DFT results

[r2SCAN] Sc3O2F5 (Pnma): root-mean-square displacement of Sc along one axis at 298 K = 0.065 Å, root-mean-square displacement of O along one axis at 298 K = 0.070 Å, root-mean-square displacement of F along one axis at 298 K = 0.090 Å
[r2SCAN] (103)-oriented Zr3TiCu2 surface (P4mm, No. 99): E_surf = 1.81 J/m^2
[r2SCAN] (10-12)-oriented copper(I) phosphate surface (P-3m1, No. 164), terminated by 2 O (out of Cu2O2) over Cu, P, half a plane of O, 2 Cu (out of Cu2O2) and O: computed band gap at the surface = 0.56 eV
[r2SCAN+D3(BJ)] C10H8Cl2CuI2N2 (P-1, No. 2): longest C bond length in the first coordination shell = 1.388 Å
[r2SCAN] beta-barium hexafluorozirconate: principal component of the electric field gradient at the barium site = 9.39 ×10²¹ V/m², EFG asymmetry parameter η at the Ba site = 0.83, Ba NQCC (absolute value) = 53.6 MHz, max. NQR freq. (Ba) = 29.7 MHz, principal component of the electric field gradient at the zirconium site = 8.29 ×10²¹ V/m², EFG asymmetry parameter η at the Zr site = 0.55
[r2SCAN+rVV10] Ca3SbP (Pmmn), 121Sb Mössbauer spectrum: Sb IS vs. InSb = 1.32 mm/s, Sb Mössbauer quadrupole coupling constant e²qQ = 4.26 mm/s, principal component of the electric field gradient at the antimony site = -9.72 ×10²¹ V/m², EFG asymmetry parameter η at the Sb site = 0.18
[r2SCAN] Rb2Cu2TiS4 (P42/mcm, No. 132): Cu NQCC (absolute value) = 9.59 MHz, max. NQR freq. (Cu) = 4.91 MHz, principal component of the electric field gradient at the titanium site = 1.31 ×10²¹ V/m², EFG asymmetry parameter η at the Ti site = 0.00, Ti NQCC (absolute value) = 7.83 MHz, max. NQR freq. (Ti) = 1.68 MHz
[r2SCAN+rVV10 and r2SCAN] Ba2HfSe4 (I4/mmm, No. 139): Fröhlich polaron constant α of conduction electrons = 1.60, electron polaron binding energy Ep = 35 meV, effective mass of the electron polaron = 0.40 m₀, hole Fröhlich parameter αh = 2.78, stabilisation energy of the hole polaron = 62 meV, polaron-renormalized hole effective mass = 1.7 m₀
[r2SCAN] Y2FeIn (P4/mmm): density of states at the Fermi energy = 0.69 per eV per atom
[r2SCAN] La2ScIr4Si3 (P-4m2, No. 115): principal component of the electric field gradient at the lanthanum site = 8.08 ×10²¹ V/m², EFG asymmetry parameter η at the La site = 0.93, La NQCC (absolute value) = 40.2 MHz, max. NQR freq. (La) = 7.82 MHz, principal component of the electric field gradient at the scandium site = 2.34 ×10²¹ V/m², EFG asymmetry parameter η at the Sc site = 0.00
[r2SCAN] GdAuSi (P63/mmc, No. 194): magnetisation μ0M = 1.33 T, spin polarization ratio at the Fermi level = 47 %
[HSE06 + SOC] ZnIn3AsSe4 (P1), holes: max. power factor/τ (T = 300 K) = 6.9 ×10¹⁰ W/(m K² s), max. power factor/τ (T = 600 K) = 23 ×10¹⁰ W/(m K² s), max. power factor/τ (T = 900 K) = 41 ×10¹⁰ W/(m K² s)
[r2SCAN with HSE06 band edges] Ca2AgBiS4 (Fmm2, No. 42), bismuth-on-calcium antisite defect, growth conditions giving the lowest defect formation energy: formation energy at the VBM for charge state +1 = -0.60 eV, formation energy at the VBM for charge state 0 = 0.71 eV, formation energy at the VBM for charge state -1 = 2.59 eV
[r2SCAN] Sr5Pt2Au (I4/mcm, No. 140): C_abs/V of a small sphere in water (400–700 nm) = 35 μm²/μm³, C_abs/V of a small sphere in water (700–1350 nm) = 7.1 μm²/μm³
[PBE0] rutile manganese(II) fluoride (P42/mnm, No. 136) (remark: the highest polar mode's): zone-center TO phonon frequency = 344 cm-1
[r2SCAN] Hf2Ni9Cu (P4/mmm, No. 123): plasma frequency ωp = 2.97 eV, root mean square (RMS) electron velocity on the Fermi surface = 2.79 ×10⁵ m/s, resistivity–mean free path product (ρλ) = 17.5 ×10⁻¹⁶ Ω m², lowest free-carrier plasma energy = 2.00 eV, largest principal plasma frequency = 3.35 eV, resistivity–mean free path product along the best axis = 13.6 ×10⁻¹⁶ Ω m²
[HSE06 + SOC] RhV3O9 (C2/c), electrons: 600 K Seebeck coefficient when doped to 1e+18 carriers per cubic centimeter = -648 uV/K, 600 K Seebeck coefficient when doped to 1e+19 carriers per cubic centimeter = -451 uV/K, 600 K Seebeck coefficient when doped to 1e+20 carriers per cubic centimeter = -263 uV/K, 600 K Seebeck coefficient when doped to 1e+21 carriers per cubic centimeter = -114 uV/K
[r2SCAN+rVV10] SiCaBON glass (30.9 at.% Si, 8.3 at.% Ca, 4.3 at.% B, 16.4 at.% O and 40.1 at.% N) (remark: a learned potential made the glass): isochoric specific heat capacity from harmonic phonons at 500 K = 0.946 kJ/(kg K), isochoric specific heat capacity from harmonic phonons at 600 K = 1.01 kJ/(kg K)
[LDA] V2Ir3In (P4/mmm, No. 123): density of electronic states g(E) within roughly 0.2 eV on either side of the Fermi level = 0.972 states/eV per atom
[r2SCAN] Hf3Ti7Ga3Sb3 (P-62m, No. 189): plasma frequency ωp = 2.14 eV, root mean square (RMS) electron velocity on the Fermi surface = 2.55 ×10⁵ m/s, resistivity–mean free path product (ρλ) = 28.6 ×10⁻¹⁶ Ω m², lowest free-carrier plasma energy = 1.87 eV, largest principal plasma frequency = 2.60 eV, resistivity–mean free path product along the best axis = 20.5 ×10⁻¹⁶ Ω m²
[PBEsol] TiRu6Rh (Fm-3m, No. 225): ρ(300 K) = 11.3 uOhm cm
[PBEsol] Cs2CuAuI6 (I4/mmm) (remark: doubtful): average ε∞ = 11.44, n∞ (orientational average) = 3.382
[r2SCAN] Mg2Rh3In (Cmmm, No. 65): reflectance (λ = 450 nm) = 53 %, reflectance (λ = 550 nm) = 53 %, reflectance (λ = 633 nm) = 55 %, reflectance (λ = 650 nm) = 56 %
[r2SCAN] Sr2HoRuO6 (P21/c, No. 14), 600 K: third-order force as a percentage of the second-order force for classical thermal displacements = 21, four-phonon share of heat-carrying phonon scattering in per cent = 17, percentage contribution of tunneling to thermal conductivity = 30
[HSE06] AgHf2TeO8 (Cmmm, No. 65): electronic contribution to the dielectric constant = 4.80, refractive index = 2.19, optical birefringence = 0.355, below-gap reflectance = 0.139, optical polarizability = 19.7 Å³ per formula unit
[r2SCAN] YZr3N4 (Pm-3m, No. 221): elongation of the Wulff shape = 1, flatness of the Wulff polyhedron = 1, surface area fraction of the dominant form on the equilibrium crystal shape = 100 %, weighted surface energy γ̄ (Wulff shape) = 1.368 J/m^2, 5 nm particle formation energy = -1.752 eV per atom, equilibrium crystal shape (ECS) sphericity Ψ = 0.81
[r2SCAN+rVV10] PbCd3Cl8 (R-3m, No. 166): conduction-band effective mass = 0.47 m₀
[r2SCAN+rVV10 with HSE06 band edges] Fd-3m Si(110) on Pnma MoO3(100): ΔEv (Si relative to MoO3) = 2.33 eV, ΔEc (Si relative to MoO3) = 0.238 eV
[r2SCAN] GaB3N2P2, 2D sheet, in-plane uniaxial ε = -1%, ⊥ shortest lattice translation: strain energy Es = 1.392 meV atom⁻¹, uniaxial stress (tension positive) = -2.110 N/m
[r2SCAN] Cr9FeB6 (I4/m, No. 87) (remark: metallic, and in good metals electrons carry most of the heat): B/G = 1.20, longitudinal elastic wave velocity (vl) = 8.67 km s⁻¹, transverse elastic wave velocity vt = 5.45 km s⁻¹, vm = 6.00 km s⁻¹, Debye temperature (ΘD) = 855 K, κL,min = 2.5 W/m-K
[PBEsol] Ni8Si (I4/mmm, No. 139): net magnetic moment μ = 0.27 μB per atom
[HSE06] (101)-oriented Ag2ScGaSe4 surface (I-4, No. 82), terminated by Se over Ga, from the bulk band edges: surface ionization potential (IP) = 6.62 eV